| Crystal | Symmetry | Method | Calculated non-polar reference's band gap [eV] |
|---|---|---|---|
| CdBeO2 | Pna2_1 | r2SCAN | 1.73 |
| SrGa2O4 | P21 | r2SCAN | 3.68 |